{"compound": "AgAuS", "space_group": "P21/m", "system": "+2% biaxial strain in the (100) plane", "method": "r2SCAN+D3(BJ)", "longest center-to-vertex distance in the Ag coordination polyhedron [angstrom]": 2.526, "ε⊥ (normal to the (100) plane) [%]": -3.039}
{"compound": "LaScS3", "space_group": "Pnma", "method": "r2SCAN shifted to the HSE06 gap", "optical absorption edge at 1 μm⁻¹ (direct transitions only) [eV]": 2.96, "calculated absorption onset energy minus bandgap [eV]": 0.17, "optical absorption edge at 10 μm⁻¹ (direct transitions only) [eV]": 3.34, "direct-transition absorption coefficient α(589 nm) [per μm]": 0.00, "ideal PCE at 0.5 μm absorber thickness (direct transitions only) [%]": 5.2}
{"compound": "monoclinic Ba3Ag8In3", "space_group": "C2/m, No. 12", "method": "DFT-r2SCAN", "remark": "metallic, and in good metals electrons carry most of the heat", "Pugh's ratio B/G": 2.95, "longitudinal speed of sound [km s⁻¹]": 3.03, "vt [km s⁻¹]": 1.46, "Debye sound velocity vD [km s⁻¹]": 1.64, "Debye temp. [K]": 165, "amorphous limit of the lattice thermal conductivity [W m⁻¹ K⁻¹]": 0.38}
{"compound": "monoclinic Ca5Mg4", "space_group": "C2/m, No. 12", "method": "DFT-r2SCAN", "shortest Mg–Mg bond length [angstrom]": 3.05, "dNN(Ca–Mg) [angstrom]": 3.33}
{"compound": "monoclinic AgGaTeS", "space_group": "Cc, No. 9", "method": "r2SCAN+rVV10", "calculated E_gap [eV]": 1.09}
{"compound": "orthorhombic TiTa7Fe4Ir6Sn8", "space_group": "Pmm2, No. 25", "method": "DFT-r2SCAN", "mass density [g/cm3]": 12.74, "energy relative to the most stable decomposition products [meV atom⁻¹]": 43, "energy of cohesion [eV/atom]": 6.11, "Fermi-level density of states [per eV per atom]": 0.19}
{"compound": "tetragonal NdFe2Si2", "space_group": "I4/mmm, No. 139", "method": "DFT-r2SCAN", "absorptive part of the interband relative permittivity at 0.5 eV": 42, "absorptive part of the interband relative permittivity at 0.75 eV": 31, "absorptive part of the interband relative permittivity at 1 eV": 26, "absorptive part of the interband relative permittivity at 1.25 eV": 22, "absorptive part of the interband relative permittivity at 1.5 eV": 19, "absorptive part of the interband relative permittivity at 2 eV": 14}
{"compound": "tetragonal NaHg6Tl", "space_group": "P4/mmm, No. 123", "method": "DFT-r2SCAN", "per-atom electron population of the occupied Hg(5d) states": 10, "band center ε_5d − EF of occupied Hg states [eV]": -7.24, "per-atom electron population of the occupied Tl(6s) states": 1.9, "band center ε_6s − EF of occupied Tl states [eV]": -6.10, "per-atom electron population of the occupied Tl(6p) states": 2.2, "band center ε_6p − EF of occupied Tl states [eV]": -3.27}